DFT results

Rb₂SiAs₂ (Ibam)
functional: r2SCAN+rVV10 and r2SCAN
electron Fröhlich coupling constant: 1.77
electron-polaron binding energy Eb: 33 meV
polaron-renormalized electron effective mass: 1.0 m_0
hole polaron coupling constant (Froehlich alpha): 1.97
hole polaron binding energy: 37 meV
effective mass of the hole polaron: 1.3 m_0

La2Sn2O7 (Fd-3m)
functional: DFT-r2SCAN
electron Fröhlich coupling constant: 1.63
electron-polaron binding energy Eb: 103 meV
polaron-renormalized electron effective mass: 0.49 m_0
hole polaron coupling constant (Froehlich alpha): 3.46
hole polaron binding energy: 225 meV
effective mass of the hole polaron: 4.3 m_0

hafnium carbodiimide (Pbcn)
functional: DFT-r2SCAN
electron Fröhlich coupling constant: 2.62
electron-polaron binding energy Eb: 184 meV
polaron-renormalized electron effective mass: 1.9 m_0
hole polaron coupling constant (Froehlich alpha): 2.98
hole polaron binding energy: 208 meV
effective mass of the hole polaron: 2.6 m_0

CaInAlS₄ (Cmcm)
functional: DFT-r2SCAN
electron Fröhlich coupling constant: 1.38
electron-polaron binding energy Eb: 45 meV
polaron-renormalized electron effective mass: 0.39 m_0
hole polaron coupling constant (Froehlich alpha): 3.16
hole polaron binding energy: 116 meV
averaged LO-phonon energy ELO: 33 meV